HSE06+D3(BJ) run on TiHf2TaSe8 (#10) finished: cell volume (12 atoms) = 262.8 Å³, volume per atom = 21.90 Å³